Simulation summary

| Crystal | Space group | Case | Theory | Remark | Result |
|---|---|---|---|---|---|
| beta-wolfram | - | - | BEEF-vdW | - | lowest optical phonon at the zone centre (negative if imaginary) 98.18 cm⁻¹ |
| hexagonal LaZn5(11-21) contact to orthorhombic Mg2SiO4(010) | - | - | r2SCAN+rVV10 with HSE06 band edges | this method failed a lab check: a barrier's change between two metals on one substrate | electron barrier 2.48 eV; hole barrier 4.30 eV |
| Be2(BO3)F | R-3c | (0001) facet, terminated by half a layer of F, with Be beneath, from the bulk band edges | r²SCAN | - | surface ionization energy 10.27 eV |
| TaMo3Se7Te | Cm | Vac_Mo^0 defect (next to 6 Se), relative to the pure elements, supercell of 24 atoms | SevenNet-0 (machine-learned potential) | doubtful: it includes the strain energy of another functional's geometry | formation energy 2.96 eV |